First-principles data

Q: What does DFT-r2SCAN give for Co2Ru4Ni6Cu3 [No. 12] (remark: doubtful: it includes the strain energy of another functional's geometry)?
A: The energy of mixing from Co2Ni2Cu and Ru2Ni2Cu in the P-3m1 structure is 26.14 meV/atom.